K2SrVB5O12 (space group P21) / r2SCAN / mh* along b: 22 m₀ / [101] hole mass: 22 m₀
Ba2SmReO6 (space group Fm-3m) / r2SCAN / elastic stiffness constant C11: 262 GPa / elastic stiffness constant C12: 95.7 GPa / elastic stiffness constant C44: 50.0 GPa
PbBi2CdO6 (space group R3) / r2SCAN / computed band-gap energy: 2.19 eV
glassy HfO2-SiO2-Ta2O5 (25.5 mol% SiO2 and 6.4 mol% Ta2O5, balance HfO2) / r2SCAN+rVV10 (remark: a learned potential made the glass) / density: 7.529 g/cm^3 / Young's modulus E: 121.312 GPa / average cation coordination: 5.690 / bond length averaged over all bonds: 2.010 Å / energy of formation: -3.431 eV per atom
In3AuO6 (space group P-1) / r2SCAN / elastic stiffness constant C24: -14.8 GPa / elastic stiffness constant C25: 13.4 GPa / elastic stiffness constant C26: -20.6 GPa / elastic stiffness constant C34: 9.6 GPa / elastic stiffness constant C35: 35.0 GPa / elastic stiffness constant C36: 1.2 GPa
AgTiSc (space group P4/nmm) / HSE06 / electronic density of states near the Fermi level (within about 0.2 eV): 0.601 states/eV per atom
TcFr2F6 (space group Fm-3m) / r2SCAN / Js: 0.18 T
Ni(NH3)4(SCN)2 (space group C2/m) / r2SCAN+rVV10 shifted to the HSE06 gap / direct optical absorption onset E_onset at 1 μm⁻¹: 5.32 eV / computed excess of the optical onset over the energy gap: 0.22 eV / direct optical absorption onset E_onset at 10 μm⁻¹: 6.15 eV / direct absorption coefficient at 589 nm: 0.00 per μm / ideal solar cell efficiency for a 0.5 μm thick absorber with direct absorption only: 0.0 %
Zn2LaP2 (space group P-3m1) / r2SCAN / ΔEf: -0.85 eV per atom
Mg3Cs4H10 (space group Cmce), Cs self-interstitial, in equilibrium with the phases into which the crystal would decompose / r2SCAN with HSE06 band edges (remark: further charges may be stable) / formation energy at the VBM for charge state +1: -0.99 eV
AlPtLi2 (space group F-43m), (110) surface, 12.7 Å film / PET-MAD-S 1.6 (machine-learned potential) / surface energy γ: 1.12 J/m2
ZrLi4S4 (space group C2/m) / r2SCAN / average volume per atom: 19.2 Å^3/atom